Calculated properties

Within DFT-r2SCAN, Nb2Cu2GeSi (space group P4mm) is found to have a wavelength (dip in reflectance) of 520 nm and a reflectance (dip in reflectance) of 47 %. Within DFT-r2SCAN, LaNi4Ag (space group F-43m) is found to have a nearest neighbours (Ni–Ni) of 2.48 Å, a nearest neighbours (Ni–Ag) of 2.93 Å and a nearest neighbours (La–Ni) of 2.94 Å. Within DFT-r2SCAN, Ru2IrO6 (space group P321) is found to have a states at Fermi level with spin-orbit coupling of 0.46 per eV per atom and a cohesive energy with spin-orbit coupling of 5.00 eV/atom. SrZnV2O7 (space group P2_1/c) was studied in DFT-HSE06, where its calculated least direct gap equals 4.42 eV and its calculated band gap with spin-orbit coupling equals 4.42 eV. ordered MnIn0.5Al0.5 (space group P4/mmm) was studied in PBEsol+SOC (remark: doubtful: the cells may differ in a second way, such as a distortion that only some of them made, so their differences needn't come from the stated change), where its net magnetic moment equals 1.21 μB per atom. Ag5MgSbO6 (space group P-31c) (at 300 K) was studied in DFT-r2SCAN, where its median free path (heat carriers) equals 8.4 nm, its median speed (heat carriers) equals 1.7 km/s and its median lifetime (heat carriers) equals 4.7 ps. CsHg (space group P-1) was studied in DFT-r2SCAN, where its bulk modulus equals 7 GPa. C2N2Te3 (space group Pnma) was studied in rVV10, where its shear modulus (Hill average) equals 6.90 GPa, its Young's modulus (Hill average) equals 17.78 GPa and its Poisson's ratio (Hill average) equals 0.289.